Task: estimate the r²SCAN with the gap of HSE06, with independent particles result for Ca2Bi2O5 in No. 2.
Answer: largest principal refractive index in the long-wavelength limit 2.15 and Wemple–DiDomenico oscillator energy 7.0 eV